We ran HSEsol on PdAu2O4 in Fddd and found that its ΔH_f is -0.04 eV per atom. When a random substitutional alloy of Be0.933V0.067Se in F-43m is calculated with r2SCAN meta-GGA, the ΔH_f is -0.89 eV per atom. We ran r2SCAN meta-GGA on V2CuGa in P4/mmm and found that its bare intraband plasma frequency ħω_p is 3.95 eV, its minimum unscreened ħω_p over polarizations is 3.38 eV, its lowest plasmon energy is 16.65 eV, its solar absorptivity of the opaque material is 47 %, its visible light transmission (VLT) through a 10 nm film is 17 % and its width of the energy range where the principal components of Re ε differ in sign is 0.00 eV. We ran DFT (PBEsol) on Pt3Mn4 in R3 (at 10 GPa) (remark: not the ground state; doubtful: the cells may be in different spin or electronic states, so their differences needn't come from the stated change) and found that its ΔV/V_0 is -13.52 %. When EuY3(PO4)4 in Cm is calculated with r2SCAN meta-GGA, the occupation n_3p per P atom is 1.0, the occupied P 3p band center relative to the valence band maximum is -5.06 eV, the occupation n_2p per O atom is 5.0 and the occupied O 2p band center relative to the valence band maximum is -2.63 eV. When BaSrAsI in R3m is calculated with DFT (PBEsol), the lowest q = 0 optical phonon frequency ν_opt (minus sign if imaginary) is 57.27 cm^-1. We ran r2SCAN meta-GGA on Na4MgF6 in R-3c and found that its Mg–F nearest-neighbor distance is 1.96 Å and its Na–F nearest-neighbor distance is 2.26 Å. We ran r²SCAN+U on Sr2Cu(BO3)2 in C2/m and found that its net magnetization is 0.00 μB/atom. When an O-on-F antisite (O_F) in Pr5Si2O8(SeO3)3F in P-1 (at the chemical potential limit most favorable to the defect) is calculated with r²SCAN with HSE06 band edges, the energy of formation for net charge 0 with the electron chemical potential at the VBM is 1.20 eV and the energy of formation for net charge -1 with the electron chemical potential at the VBM is 2.51 eV. When a Mg-for-Sn substitution (Mg_Sn) in orthorhombic SnSe in Pnma (at the chemical potential limit most favorable to the defect) is calculated with r²SCAN+rVV10 with HSE06 band edges, the defect formation enthalpy with the Fermi energy at midgap is 0.91 eV. We ran r2SCAN meta-GGA on NiAl2O4 in Imma and found that its energy of the first peak relative to the first inflection point is 0.4 eV. When AgTe2S in Cm is calculated with r²SCAN+rVV10, the 4d-projected local density of states at the Fermi level per eV per silver atom is 0.052, the 5s-projected local density of states at the Fermi level per eV per tellurium atom is 0.012, the 5p-projected local density of states at the Fermi level per eV per tellurium atom is 0.43 and the 3p-projected local density of states at the Fermi level per eV per sulfur atom is 0.24. We ran r2SCAN meta-GGA on CaNiH3 in Pm-3m and found that its bare intraband plasma frequency ħω_p is 5.34 eV, its lowest plasmon energy is 1.98 eV, its transparency window width above the plasmon energy is 0.10 eV, its −Re(ε)/Im(ε) at a wavelength of 633 nm is 0.40, its solar absorptivity of the opaque material is 38 % and its visible light transmission (VLT) through a 10 nm film is 77 %. We ran r²SCAN+U on monoclinic BiCrO3 (300 K) and found that its lattice thermal conductivity (k_L) is 3.6 W/(m·K), its monoisotopic lattice thermal conductivity is 3.6 W/(m·K), its κ_lat (grain size 100 nm) is 2.5 W/(m·K), its lattice thermal diffusivity is 1.3 mm²/s, its constant-volume heat capacity is 2.76 MJ/(m³ K) and its anharmonic linewidth/frequency (heat-capacity-weighted, %) is 2.6. When SbSe2 in Cmcm is calculated with r²SCAN+rVV10, the 5s-projected local density of states at the Fermi level per eV per antimony atom is 0.18, the 5p-projected local density of states at the Fermi level per eV per antimony atom is 0.096 and the 4p-projected local density of states at the Fermi level per eV per selenium atom is 0.50. When Ba7In(BO3)6 in R-3 is calculated with r2SCAN meta-GGA, the computed band gap in the semiconducting spin channel is 4.74 eV. We ran r²SCAN+rVV10 on Na3CePu2Se6 in C2/m and found that its electron band mass is 24.00 m0. When Li4PN3 in Cc is calculated with r²SCAN shifted to the HSE06 gap, the refractive index in the long-wavelength limit is 1.94, the electronic contribution to the dielectric constant is 3.78, the 589 nm refractive index is 1.99, the birefringence Δn at long wavelengths is 0.148, the birefringence at 589 nm is 0.161 and the Abbe number V_d is 26. When Ti vacancy in ZnTi(BO3)2 in P21/c is calculated with r²SCAN with HSE06 band edges, the E(+4/+3) - E_VBM is 0.51 eV, the E_CBM - E(+4/+3) is 3.88 eV, the E(+1/0) - E_VBM is 1.54 eV, the E_CBM - E(+1/0) is 2.85 eV, the E(0/-3) - E_VBM is 1.98 eV and the E_CBM - E(0/-3) is 2.40 eV. When Na2C13(BH4) in P3 is calculated with HSE06 hybrid DFT, the computed VBM–CBM gap is 0.00 eV. We ran r2SCAN meta-GGA on tr6-CaSi2 and found that its occupation n_3p per Si atom is 3.2 and its silicon 3p band centre (filled states only, Fermi level at zero) is -3.64 eV. We ran r2SCAN meta-GGA on HfNiGe2 in P4/nmm and found that its DOS at the Fermi level (SOC included) is 0.52 per eV per atom. We ran r²SCAN+SOC on ZrTi2Ni2Pd2As4 in Pm (remark: The undoped crystal's own electrons and holes change the coefficient by 10 μV/K or more up to 10²⁰ per cm³ at 300 K, up to 10²¹ at 600 K and up to 10²¹ at 900 K, and the second set's often at heavier doping and lower temperature too. Those values, of which some even have their sign reversed, hang on the overlap, and on giving electrons and holes the same relaxation time. r2SCAN can close a real gap. HSE06 gives these bands no gap) and found that its Seebeck coefficient along the maximum-conductivity direction at zero doping and T = 300 K is 8 μV/K, its Seebeck coefficient along the maximum-conductivity direction at zero doping and T = 600 K is 43 μV/K, its Seebeck coefficient along the maximum-conductivity direction at zero doping and T = 900 K is 50 μV/K, its thermoelectric power of the undoped crystal along its second-best conducting axis at 300 K is -33 μV/K, its thermoelectric power of the undoped crystal along its second-best conducting axis at 600 K is -37 μV/K and its thermoelectric power of the undoped crystal along its second-best conducting axis at 900 K is -32 μV/K. We ran r²SCAN+U on In2CrF4 in I4/mmm and found that its ε_2^inter(0.5 eV) is 0.93, its ε_2^inter(0.75 eV) is 1.2, its ε_2^inter(1 eV) is 1.6, its ε_2^inter(1.25 eV) is 1.0, its ε_2^inter(1.5 eV) is 1.0 and its ε_2^inter(2 eV) is 0.77.